Calculated properties

BiY₃O₇ (P-1), hole-type charge carriers / r2SCAN+SOC / Seebeck coefficient (1e+18 cm⁻³ doping, 600 K) 765 uV/K / Seebeck coefficient (1e+19 cm⁻³ doping, 600 K) 567 uV/K / Seebeck coefficient (1e+20 cm⁻³ doping, 600 K) 369 uV/K / Seebeck coefficient (1e+21 cm⁻³ doping, 600 K) 176 uV/K
Au₂BaSi₂ (I4/mmm) / DFT-r2SCAN / mean Bader atomic volume of barium 23.7 Å³ / mean Bader atomic volume of gold 23.4 Å³ / mean Bader atomic volume of silicon 18.0 Å³
Ca₅P₈ (C2/m), Ge incorporated on the P sublattice, site 4i at 0.45 0 0.34, in the growth that favours it most / r2SCAN with HSE06 band edges / ΔE_f(q = +1) with the Fermi energy at the VBM 0.58 eV / ΔE_f(q = -1) with the Fermi energy at the VBM 0.99 eV
half-Heusler RuNbSb (F-43m), N incorporated on the Sb sublattice / r2SCAN with HSE06 band edges / zero-phonon line energy E_ZPL for capture of a hole by the defect with charge -1 0.73 eV / Franck–Condon shift for hole capture at charge -1 0.30 eV / mean phonon energy of the q → q + 1 hole-capture transition with q = -1 16 meV / lower-bound estimate of the Huang–Rhys parameter S for hole trapping in charge state -1 18.4 / classical barrier for nonradiative hole capture in charge state -1 0.16 eV / E_em (radiative h⁺ capture, initial charge -1) 0.43 eV
Na2Tl2PdO6 (C2/m) / DFT-r2SCAN / number of electrons in occupied 2p states per O atom 4.9 / occupied O 2p band centre relative to the VBM -2.20 eV
Zn₄Ni₂Y (P4₂/mnm) / DFT-r2SCAN / electric field gradient (EFG) V_zz at zinc nuclei 4.35 ×10²¹ V/m² / η_Q(Zn) 0.32 / magnitude of the Zn quadrupole coupling constant 12.8 MHz / highest ν_NQR(Zn) 3.78 MHz
SnRh₇ (Fm-3m) / DFT-r2SCAN / G 128 GPa / E-modulus 327 GPa / Poisson's ratio 0.28 / theoretical density 12.1 g/cm3 / bulk modulus −V(∂P/∂V) 252 GPa / universal anisotropy index A^U 0.47
ZnLa₂GeO₂ (P6₃/mmc) / DFT-r2SCAN / formation energy -2.36 eV/atom